Simulation summary

TiNb3S6 (space group Cmc21), double counting: fixed, bands: pbesol, kelvin: 600 by PBEsol+DMFT at 600 K with a fixed double counting => percentage of magnetic-ion-derived states at the poorer edge of the DMFT gap Eg, reported as 0 if Eg is zero or set by a wide band 0.00 %
CoMo6Se8 (space group R-3), double counting: fixed, bands: pbesol, kelvin: 600 by PBEsol+DMFT at 600 K with a fixed double counting => percentage of magnetic-ion-derived states at the poorer edge of the DMFT gap Eg, reported as 0 if Eg is zero or set by a wide band 0.00 %
TiCoNi2 (space group Amm2) by r2SCAN+DMFT at 600 K with a fixed double counting => percentage of magnetic-ion-derived states at the poorer edge of the DMFT gap Eg, reported as 0 if Eg is zero or set by a wide band 0.00 %, DMFT average long-lived local moment per Co atom 0.30 Bohr magnetons
ZrNbSn (space group I4/mmm) by r2SCAN+DMFT at 600 K with a fixed double counting => percentage of magnetic-ion-derived states at the poorer edge of the DMFT gap Eg, reported as 0 if Eg is zero or set by a wide band 0.00 %
tetragonal CoBe₂Si (space group I-4m2, no. 119), double counting: fixed, bands: r2scan, kelvin: 600 by r2SCAN+DMFT at 600 K with a fixed double counting => percentage of magnetic-ion-derived states at the poorer edge of the DMFT gap Eg, reported as 0 if Eg is zero or set by a wide band 0.00 %
fct FePt, double counting: fixed, bands: pbesol, kelvin: 600 by PBEsol+DMFT at 600 K with a fixed double counting => percentage of magnetic-ion-derived states at the poorer edge of the DMFT gap Eg, reported as 0 if Eg is zero or set by a wide band 0.00 %, DMFT average long-lived local moment per Fe atom 2.66 Bohr magnetons
orthorhombic CaRh₅As₃ (space group Cmcm, no. 63) by r2SCAN+DMFT at 600 K with a fixed double counting => percentage of magnetic-ion-derived states at the poorer edge of the DMFT gap Eg, reported as 0 if Eg is zero or set by a wide band 0.00 %
rhombohedral MnRu₃Si₄ (space group R3, no. 146), double counting: fixed, bands: pbesol, kelvin: 600 by PBEsol+DMFT at 600 K with a fixed double counting => percentage of magnetic-ion-derived states at the poorer edge of the DMFT gap Eg, reported as 0 if Eg is zero or set by a wide band 0.00 %
CuSbSe (space group Pmn21) by r2SCAN+DMFT at 600 K with a fixed double counting => percentage of magnetic-ion-derived states at the poorer edge of the DMFT gap Eg, reported as 0 if Eg is zero or set by a wide band 0.00 %
orthorhombic Ti₃ZnO (space group Cmcm, no. 63) by r2SCAN+DMFT at 600 K with a fixed double counting => percentage of magnetic-ion-derived states at the poorer edge of the DMFT gap Eg, reported as 0 if Eg is zero or set by a wide band 0.00 %
orthorhombic ZrWN₂ (space group Pnma, no. 62) by PBEsol+DMFT at 600 K => percentage of magnetic-ion-derived states at the poorer edge of the DMFT gap Eg, reported as 0 if Eg is zero or set by a wide band 0.00 %
hexagonal Ti₂Nb₇WTe₄Se₁₂ (space group P-6m2, no. 187), double counting: fixed, kelvin: 600 by PBEsol+DMFT at 600 K with a fixed double counting => percentage of magnetic-ion-derived states at the poorer edge of the DMFT gap Eg, reported as 0 if Eg is zero or set by a wide band 0.00 %
rhombohedral Li₈RhS₆ (space group R-3, no. 148), double counting: fixed, bands: r2scan, kelvin: 600 by r2SCAN+DMFT at 600 K with a fixed double counting => percentage of magnetic-ion-derived states at the poorer edge of the DMFT gap Eg, reported as 0 if Eg is zero or set by a wide band 0.00 %
Sr2CoO4 (space group I4/mmm), j: 1.05, double counting: following, bands: r2scan, kelvin: 600 by r2SCAN+DMFT at 600 K with J = 1.05 eV => percentage of magnetic-ion-derived states at the poorer edge of the DMFT gap Eg, reported as 0 if Eg is zero or set by a wide band 0.00 %